When cubic AgHfZn₂ (Fm3̄m) is calculated with DFT (PBEsol), the unit cell volume is 255.7 Å³, the number of atoms in the cell is 16 and the volume per atom is 15.98 Å³.
We ran rev-vdW-DF2 on monoclinic HfPtSe₄ (P2₁/m) and found that its unit cell volume (Z = 2) is 283.9 Å³ and its volume per atom is 23.66 Å³.
We ran MACE-MPA-0 (machine-learned potential) on CdZn5O6 (Cm) and found that its unit cell volume (Z = 2) is 314.1 Å³.
When tetragonal COTi₂ (P4/mmm) is calculated with r²SCAN-L, the unit cell volume is 39.61 Å³ and the number of atoms in the cell is 4.